First-principles data

crystal & symmetry & system & theory & remark & result \\
\hline
SrHg2In2 & #139 & - & PBEsol with spin–orbit coupling & - & a-axis plasma energy 5.8 eV; ω_p (E ∥ c) 3.9 eV \\
FeNb2S6 & #8 & -0.8% uniaxial strain along [010] & HSE06+D3 & - & computed bandgap 1.81 eV \\
CsRbK2MgAs2 & #160 & - & MACE-MPA-0 (machine-learned potential) & - & lowest optical phonon frequency at Γ (imaginary shown as negative) 29.36 cm⁻¹ \\
ScCo2Al & #123 & - & r²SCAN & The state that began with all its spins parallel has moments of quite other sizes, and lies 21 meV per spin above this order in r2SCAN, which is far less than in the model. So its spins don't follow the model, and none of these values can be relied on & Neel temperature 412 K; mean-field critical temperature 482 K; θ_CW 32 K \\